{"formula": "K2Np3O8(TeO3)2", "sg": "P-1, #2", "xc": "r2SCAN", "total spin moment [μB per formula unit]": 0.00}
{"formula": "CsPuSbO6", "sg": "Imma, #74", "xc": "r2SCAN", "total spin moment [μB per formula unit]": 0.00}
{"formula": "Mg2GaN", "sg": "P63/mmc", "xc": "r²SCAN+rVV10", "total spin moment [μB per formula unit]": 0.00}
{"formula": "Y2ZrN3", "sg": "P-3m1, #164", "xc": "r2SCAN", "total spin moment [μB per formula unit]": 0.00}